DFT results

At the r2SCAN level, Ni3Au5 [Cmmm, orthorhombic] shows an avg. Bader vol. (Ni) of 11.1 Å3 and an avg. Bader vol. (Au) of 17.4 Å3.